First-principles data

According to r²SCAN, tetragonal SrYPt2 (space group P4/mmm) has an E above hull of 41 meV per atom, a cohesive energy (E_coh) of 5.40 eV/atom, an electronic density of states at the Fermi level N(EF) of 0.45 per eV per atom, a band value of the electronic specific heat coefficient of 4.28 mJ/(mol K²), a mass density of 10.27 g/cm³ and a spin-orbit-corrected formation energy per atom of -1.031 eV/atom. According to r²SCAN, hexagonal YRh6As4 (space group P-6m2) has an E above hull of 6 meV per atom, a cohesive energy (E_coh) of 5.14 eV/atom, an electronic density of states at the Fermi level N(EF) of 0.49 per eV per atom, a band value of the electronic specific heat coefficient of 12.6 mJ/(mol K²) and a mass density of 9.77 g/cm³. According to r²SCAN, orthorhombic Y2RhPtSi4 (space group Amm2) has an E above hull of 26 meV per atom, a cohesive energy (E_coh) of 5.78 eV/atom, an electronic density of states at the Fermi level N(EF) of 0.32 per eV per atom, a band value of the electronic specific heat coefficient of 6.08 mJ/(mol K²), a mass density of 6.83 g/cm³ and a spin-orbit-corrected formation energy per atom of -1.020 eV/atom. At the r²SCAN level, monoclinic HfTi2Ni2Pd2As4 (space group Pm) shows an E above hull of 7 meV per atom, a cohesive energy (E_coh) of 4.85 eV/atom, an electronic density of states at the Fermi level N(EF) of 0.15 per eV per atom, a band value of the electronic specific heat coefficient of 4.0 mJ/(mol K²), a mass density of 8.52 g/cm³ and a spin-orbit-corrected formation energy per atom of -0.783 eV/atom. At the r²SCAN level, tetragonal Ta3Pt4 (space group I4/mmm) shows an E above hull of 11 meV per atom, a cohesive energy (E_coh) of 7.39 eV/atom, an electronic density of states at the Fermi level N(EF) of 0.41 per eV per atom, a band value of the electronic specific heat coefficient of 6.79 mJ/(mol K²), a mass density of 19.05 g/cm³ and a spin-orbit-corrected formation energy per atom of -0.719 eV/atom. At the r²SCAN level, tetragonal Y4Mg3Cu (space group P4/mmm) shows an E above hull of 23 meV per atom, a cohesive energy (E_coh) of 3.31 eV/atom, an electronic density of states at the Fermi level N(EF) of 0.73 per eV per atom, a band value of the electronic specific heat coefficient of 13.84 mJ/(mol K²) and a mass density of 3.95 g/cm³. According to r²SCAN, TlFe3Te3 (space group P21/m) has an E above hull of 46 meV per atom, a cohesive energy (E_coh) of 3.40 eV/atom, an electronic density of states at the Fermi level N(EF) of 0.67 per eV per atom, a band value of the electronic specific heat coefficient of 11.06 mJ/(mol K²), a mass density of 7.35 g/cm³ and a spin-orbit-corrected formation energy per atom of -0.112 eV/atom. At the r2SCAN+U level, hexagonal AmTiSi3O9 (space group P-6c2) shows an E above hull of 39 meV per atom, an electronic density of states at the Fermi level N(EF) of 0.32 per eV per atom, a band value of the electronic specific heat coefficient of 10.6 mJ/(mol K²), a mass density of 4.79 g/cm³ and a spin-orbit-corrected formation energy per atom of -3.165 eV/atom. According to r²SCAN, BaLa3In2 (space group Pm) has an E above hull of 33 meV per atom, a cohesive energy (E_coh) of 3.56 eV/atom, an electronic density of states at the Fermi level N(EF) of 0.58 per eV per atom, a band value of the electronic specific heat coefficient of 8.16 mJ/(mol K²) and a mass density of 6.20 g/cm³. According to r²SCAN, MnPt8Zn2 (space group C2/m) has an E above hull of 52 meV per atom, a cohesive energy (E_coh) of 5.09 eV/atom, an electronic density of states at the Fermi level N(EF) of 0.63 per eV per atom, a band value of the electronic specific heat coefficient of 16.4 mJ/(mol K²), a mass density of 17.73 g/cm³ and a spin-orbit-corrected formation energy per atom of -0.377 eV/atom. At the r²SCAN level, monoclinic Y2Cu2Au (space group C2/m) shows an E above hull of 78 meV per atom, a cohesive energy (E_coh) of 4.34 eV/atom, an electronic density of states at the Fermi level N(EF) of 0.62 per eV per atom, a band value of the electronic specific heat coefficient of 7.35 mJ/(mol K²), a mass density of 8.09 g/cm³ and a spin-orbit-corrected formation energy per atom of -0.469 eV/atom. At the r²SCAN level, cubic La21V8C12Bi7 (space group Fm-3m) shows an E above hull of 0.0 meV per atom, a cohesive energy (E_coh) of 5.46 eV/atom, an electronic density of states at the Fermi level N(EF) of 0.30 per eV per atom, a band value of the electronic specific heat coefficient of 33.6 mJ/(mol K²), a mass density of 6.90 g/cm³ and a spin-orbit-corrected formation energy per atom of -0.722 eV/atom.